DFT results

Zn2SbAsO7 (C2/m, #12) by PBEsol => unit-cell volume (44 atoms) 560.6 Å³, volume per atom 12.74 Å³
YLuNi2Sb2 (P-4m2) by r2SCAN+rVV10 => unit-cell volume 122.3 Å³, number of atoms in the cell 6, volume per atom 20.38 Å³
ZrCaO3 (R-3c, #167) by rigid-ion Morse (force field) => unit-cell volume (hexagonal axes) 397.7 Å³, number of atoms in the cell 30
ZnPbTe2 (P-6m2, #187) by rev-vdW-DF2 => unit-cell volume (8 atoms) 306.5 Å³
Yb5Si3C (P63/mcm, #193) by r2SCAN => unit-cell volume 385.9 Å³, number of formula units Z 2
Ca2Ba7 (P-62m, #189) by r2SCAN => unit-cell volume 553.2 Å³, number of formula units Z 1
gurimite (V2Ba3O8) by PET-MAD-S 1.6 (machine-learned potential) => unit-cell volume (hexagonal axes, 39 atoms) 618.0 Å³
SnHfSr2O6 (I4/m, #87) by LDA => unit-cell volume 260.8 Å³, number of atoms in the cell 20